Simulation summary

Formula; Symmetry; Functional; Cell volume V [Å³]; Number of formula units Z
Mg4SeTe3; P-4m2; GGA-PBEsol; 251.4; 1